Computed values

[r²SCAN+rVV10] AlN(11-20) (P6_3mc)/Ca2Ta2O7(100) (Fd-3m): shortest interfacial contact distance = 1.77 Å, interface dipole potential = -0.28 eV
[GGA-PBEsol] wurtzite ZnTe (space group P6_3mc, hexagonal), (10-10) biaxial strain, ε = -1.2%: total (electronic + ionic) dielectric constant = 10.9; vs measured: unstrained ZnTe (zincblende, F-43m): static permittivity 10.4
[HSE06 + SOC] CaTeO4 (space group Pbcn), holes: peak τ-scaled power factor σS²/τ at room temperature = 8.6 ×10¹⁰ W/(m K² s), peak τ-scaled power factor σS²/τ at 600 K = 13 ×10¹⁰ W/(m K² s), peak τ-scaled power factor σS²/τ at 900 K = 14 ×10¹⁰ W/(m K² s)
[r²SCAN+rVV10] two-layer Nb3Br8 (remark: this method failed a lab check: normal stiffness): normal stiffness = 48.5 GPa/nm
[r²SCAN] YAuZn4 (space group P-6m2): Y 4d PDOS per atom integrated over occupied states = 2.7, occupied Y 4d band centre relative to EF = -2.31 eV, Au 5d PDOS per atom integrated over occupied states = 9.7, occupied Au 5d band centre relative to EF = -5.43 eV, Zn 3d PDOS per atom integrated over occupied states = 10, occupied Zn 3d band centre relative to EF = -7.71 eV
[r²SCAN] Sc3ZrSn2 (space group P-4m2) (remark: metallic, and in good metals electrons carry most of the heat): electronic thermal conductivity κe at room temperature estimated using the Wiedemann-Franz law = 8.4 W m-1 K-1, K/μ = 1.90, longitudinal wave speed cL = 4.95 km/s, shear sound velocity = 2.75 km/s, average sound velocity = 3.06 km/s, Debye characteristic temperature = 317 K, minimum lattice contribution to the thermal conductivity = 0.70 W m-1 K-1
[r²SCAN with HSE06 band edges] calcium ferrite-type MgAl2O4 (space group Pnma), interstitial Mg, in the growth that favours it most (remark: further charges may be stable): defect formation enthalpy with the Fermi energy at midgap = 4.41 eV
[HSE] RuIr8, (110) film, ≈12-Å-thick layer, film plane {100} in the underlying cubic frame: work function Φ = 5.67 eV
[r²SCAN+rVV10] indium hafnium zinc oxide glass (In0.66Hf0.28Zn0.06O1.61) (remark: a learned potential made the glass; this method failed its lab check; its conductivities tend to be low): diffuson thermal conductivity (Allen-Feldman) at room temperature = 0.789 W m-1 K-1, thermal diffusivity at room temperature = 0.316 mm²/s
[r²SCAN] DyAs (space group Fm-3m, cubic): plasma frequency ωp = 2.04 eV, Fermi velocity vF (rms) = 6.84 ×10⁵ m/s, interconnect figure of merit ρλ = 82.6 ×10⁻¹⁶ Ω m²
[HSE] Sr6Ag3Al2Sn (space group C2, monoclinic) (remark: doubtful: it relaxed to a cell whose proportions differ from the given one's by over 8%): volume = 33.6 Å3/atom
[r²SCAN+rVV10 with HSE06 band edges] Cu2CdSnTeSe3 (space group Cm), Sb on Sn's site, in the growth that favours it most: defect formation enthalpy with the Fermi energy at midgap = 0.72 eV